Calculated properties

[r2SCAN] MnFePd6 (space group P4/mmm): reflectance (450 nm) = 63 %, reflectance (550 nm) = 58 %, reflectance (633 nm) = 61 %, reflectance (650 nm) = 63 %
[HSE06] C1 In1 La1 Ti2 (space group P4/mmm), in the unit cell of LaTi2AlC (remark: doubtful: the cells may be in different spin or electronic states, so their differences needn't come from the stated change; without LO-TO splitting): highest zone-center phonon frequency = 508 cm-1
[r²SCAN+rVV10 with HSE06 band edges] triclinic HfZrO4 (001) [baddeleyite (001)] deposited on rhombohedral BaTiF6 (10-10): valence offset (film less substrate) = 2.44 eV, conduction offset (film less substrate) = 1.17 eV
[r2SCAN] C1 Ti2 (space group Pnma): net magnetic moment = 0.00 μB/atom
[r²SCAN+rVV10] C3H7N2O4PS (space group P21/c): calculated least direct gap = 3.90 eV
[HSE06] Al1 Cu2 S1 Se3 Tl1 (space group P1): volume = 22.9 Å³/atom
[r2SCAN] Rh3Ir2 (space group P21/m): formation energy = -0.02 eV/atom
[r²SCAN+rVV10] Br2 Cl2 K1 Nb1 O1 (space group C2): electrons per atom (filled shells, K 3p) = 6.0, band centre from the valence band top (filled shells, K 3p) = -11.75 eV, electrons per atom (filled shells, Nb 4d) = 2.9, band centre from the valence band top (filled shells, Nb 4d) = -3.23 eV, electrons per atom (filled shells, O 2p) = 4.7, band centre from the valence band top (filled shells, O 2p) = -3.19 eV
[HSE06] Ac2 Co1 Ni1 O6 (space group R-3): sizes of the largest moments within atomic spheres (Ni) = 1.58 μB, sizes of the largest moments within atomic spheres (Co) = 1.43 μB
[r²SCAN+rVV10] O5 Pb2 W1 (space group C2/m): density = 8.26 g/cm³, energy above competing phases = 17 meV/atom, cohesive energy = 5.46 eV/atom
[r²SCAN + SOC] Ca1 Mg1 Se4 Sr2 (space group P2/m), valence-band holes: highest power factor over relaxation time (300 K) = 5.5 ×10¹⁰ W/(m K² s), highest power factor over relaxation time (600 K) = 15 ×10¹⁰ W/(m K² s), highest power factor over relaxation time (900 K) = 27 ×10¹⁰ W/(m K² s)
[HSE06] Ba5GaI5 (space group C2/m): calculated band gap = 0.00 eV